First-principles data

Crystal; Space group; Method; Unit cell volume [Å³]; Number of formula units Z; Volume per atom [Å³]
lutetium manganese arsenide Lu6MnAs2; P-62m, no. 189; PET-OMat-S (machine-learned potential); 209.1; 1; 23.23